Hf-Cu-Ga compound Hf2Cu3Ga (space group R-3m, rhombohedral) by HSE06 hybrid DFT (remark: doubtful: it includes the strain energy of another functional's geometry) => formation enthalpy -0.20 eV per atom
GeSiC (space group Cm) by r2SCAN+SOC => formation enthalpy 0.37 eV per atom
Cd3Hg2Te5 (space group R3m) by HSE06 hybrid DFT => formation enthalpy -0.47 eV per atom
Ca4Pd5P5 (space group Cmcm) by r2SCAN meta-GGA => formation enthalpy -1.07 eV per atom
NiPd2CuSn4 (space group C2/m) by r2SCAN meta-GGA => formation enthalpy -0.30 eV per atom
C6H12Cl4Hg2N4 (space group Fddd, orthorhombic) by r2SCAN+rVV10 => formation enthalpy -0.25 eV per atom
LiCa3Si2N5 (space group C2/c, monoclinic) by r2SCAN meta-GGA => formation enthalpy -1.33 eV per atom
MnRh5Ni2 (space group I4/mmm) by DFT (PBEsol) => formation enthalpy -0.03 eV per atom
Ga2Te3 (gallium(III) telluride) (space group I41md, tetragonal) by r2SCAN+D3(BJ) (remark: doubtful: it includes the strain energy of another functional's geometry) => formation enthalpy -0.36 eV per atom [experimental value: Ga2Te3 (F-43m): formation enthalpy = -193 kJ/mol (298 K, calorimetry)]
C14H16N2O3S (space group Pc, monoclinic) by r2SCAN+rVV10 => formation enthalpy -0.20 eV per atom
Na3SiSe4 (space group P21/c) by r2SCAN+rVV10 => formation enthalpy -1.01 eV per atom
Zr6MoRu5 (space group Cmmm) by r2SCAN meta-GGA => formation enthalpy -0.60 eV per atom